| compound | space group | theory | unscreened plasma energy of the conduction electrons [eV] | lowest plasmon excitation energy [eV] | plasmonic quality factor −ε_1/ε_2 at 633 nm | total solar absorptance of an opaque surface [%] | light transmittance τ_v of a 10 nm layer [%] | mean ε2 over 800–2500 nm (interband only, no Drude term) |
|---|---|---|---|---|---|---|---|---|
| cubic ordered Sr₀.₅Ca₀.₅Pd₂ | F4̄3m | r2SCAN | 3.27 | 8.39 | 0.30 | 43 | 29 | 32 |